Computed values

self-consistent phonons (a learned potential corrected by r²SCAN, on DFT's structure as the potential relaxed it when warm) predicts that CaNiF6 (R-3) has a temperature above which the structure is dynamically stable by SCPH with a machine-learning potential corrected to r2SCAN of 0.0 K, a degree of anharmonicity σ at 300 K from SCPH with a machine-learned potential corrected to r2SCAN, neglecting zero-point vibrations of 0.25, a lowest cell-doubling ω_static (SCPH, 300 K, r2SCAN-corrected MLP) of 42 cm^-1, a static frequency of the lowest Γ-point optical phonon at 300 K from SCPH with an r2SCAN-corrected potential of 110 cm^-1, a lowest static mode wavenumber in the superlattice at 300 K from SCPH using an r2SCAN-corrected machine-learned force field of 31 cm^-1 and a lattice vibrational entropy at T = 300 K (SCPH, ML force field corrected to r2SCAN) of 182.4 J/(mol K). self-consistent phonons (a learned potential corrected by r²SCAN+rVV10, on DFT's structure as the potential relaxed it when warm) gives BiInTe2 (R-3m) a temperature above which the structure is dynamically stable by SCPH with a machine-learning potential corrected to r2SCAN of 0.0 K, a degree of anharmonicity σ at 300 K from SCPH with a machine-learned potential corrected to r2SCAN, neglecting zero-point vibrations of 0.34, a lowest cell-doubling ω_static (SCPH, 300 K, r2SCAN-corrected MLP) of 30 cm^-1, a static frequency of the lowest Γ-point optical phonon at 300 K from SCPH with an r2SCAN-corrected potential of 47 cm^-1, a lowest static mode wavenumber in the superlattice at 300 K from SCPH using an r2SCAN-corrected machine-learned force field of 26 cm^-1 and a lattice vibrational entropy at T = 300 K (SCPH, ML force field corrected to r2SCAN) of 207.6 J/(mol K). self-consistent phonons (a learned potential corrected by r²SCAN, on DFT's structure as the potential relaxed it when warm) gives In2Ti2O7 (C2/m) a temperature above which the structure is dynamically stable by SCPH with a machine-learning potential corrected to r2SCAN of 0.0 K, a degree of anharmonicity σ at 300 K from SCPH with a machine-learned potential corrected to r2SCAN, neglecting zero-point vibrations of 0.22, a lowest cell-doubling ω_static (SCPH, 300 K, r2SCAN-corrected MLP) of 46 cm^-1, a static frequency of the lowest Γ-point optical phonon at 300 K from SCPH with an r2SCAN-corrected potential of 108 cm^-1, a lowest static mode wavenumber in the superlattice at 300 K from SCPH using an r2SCAN-corrected machine-learned force field of 46 cm^-1 and a lattice vibrational entropy at T = 300 K (SCPH, ML force field corrected to r2SCAN) of 216 J/(mol K). self-consistent phonons (a learned potential corrected by r²SCAN+rVV10, on DFT's structure as the potential relaxed it when warm) predicts that NaIrSe2 (Fd-3m) has a temperature above which the structure is dynamically stable by SCPH with a machine-learning potential corrected to r2SCAN of 0.0 K, a degree of anharmonicity σ at 300 K from SCPH with a machine-learned potential corrected to r2SCAN, neglecting zero-point vibrations of 0.19, a lowest cell-doubling ω_static (SCPH, 300 K, r2SCAN-corrected MLP) of 43 cm^-1, a static frequency of the lowest Γ-point optical phonon at 300 K from SCPH with an r2SCAN-corrected potential of 53 cm^-1, a lowest static mode wavenumber in the superlattice at 300 K from SCPH using an r2SCAN-corrected machine-learned force field of 43 cm^-1 and a lattice vibrational entropy at T = 300 K (SCPH, ML force field corrected to r2SCAN) of 131.2 J/(mol K). self-consistent phonons (a learned potential corrected by r²SCAN, on DFT's structure as the potential relaxed it when warm) predicts that Ag2CuSbO4 (P1) has a temperature above which the structure is dynamically stable by SCPH with a machine-learning potential corrected to r2SCAN of 0.0 K, a degree of anharmonicity σ at 300 K from SCPH with a machine-learned potential corrected to r2SCAN, neglecting zero-point vibrations of 0.32, a lowest cell-doubling ω_static (SCPH, 300 K, r2SCAN-corrected MLP) of 24 cm^-1, a static frequency of the lowest Γ-point optical phonon at 300 K from SCPH with an r2SCAN-corrected potential of 51 cm^-1, a lowest static mode wavenumber in the superlattice at 300 K from SCPH using an r2SCAN-corrected machine-learned force field of 24 cm^-1 and a lattice vibrational entropy at T = 300 K (SCPH, ML force field corrected to r2SCAN) of 254.4 J/(mol K). self-consistent phonons (a learned potential corrected by r²SCAN, on DFT's structure as the potential relaxed it when warm) predicts that wurtz-stannite AgCd2GaS4 has a temperature above which the structure is dynamically stable by SCPH with a machine-learning potential corrected to r2SCAN of 0.0 K, a degree of anharmonicity σ at 300 K from SCPH with a machine-learned potential corrected to r2SCAN, neglecting zero-point vibrations of 0.27, a lowest cell-doubling ω_static (SCPH, 300 K, r2SCAN-corrected MLP) of 31 cm^-1, a static frequency of the lowest Γ-point optical phonon at 300 K from SCPH with an r2SCAN-corrected potential of 35 cm^-1, a lowest static mode wavenumber in the superlattice at 300 K from SCPH using an r2SCAN-corrected machine-learned force field of 31 cm^-1 and a lattice vibrational entropy at T = 300 K (SCPH, ML force field corrected to r2SCAN) of 282.4 J/(mol K). self-consistent phonons (a learned potential corrected by r²SCAN, on DFT's structure as the potential relaxed it when warm) predicts that Sr3ZnON2 (P4/mmm) has a temperature above which the structure is dynamically stable by SCPH with a machine-learning potential corrected to r2SCAN of 0.0 K, a degree of anharmonicity σ at 600 K from SCPH with a machine-learned potential corrected to r2SCAN, neglecting zero-point vibrations of 0.39, a lowest cell-doubling ω_static (SCPH, 600 K, r2SCAN-corrected MLP) of 37 cm^-1, a static frequency of the lowest Γ-point optical phonon at 600 K from SCPH with an r2SCAN-corrected potential of 85 cm^-1, a lowest static mode wavenumber in the superlattice at 600 K from SCPH using an r2SCAN-corrected machine-learned force field of 37 cm^-1 and a lattice vibrational entropy at T = 600 K (SCPH, ML force field corrected to r2SCAN) of 307.3 J/(mol K).